First-principles data

| crystal | space group | functional | states at the Fermi level [per eV per atom] |
|---|---|---|---|
| Pd6Ag2BP | R-3 | r2SCAN | 0.24 |